First-principles data

Crystal  Symmetry  Functional  Result
GaMgTh  I4/mmm, tetragonal  r2SCAN  cell volume 293.3 Å³; number of formula units Z 4
Hg2Pb3Te5  C2/m, monoclinic  PBEsol  unit-cell volume 615.3 Å³; number of formula units Z 2; volume per atom 30.77 Å³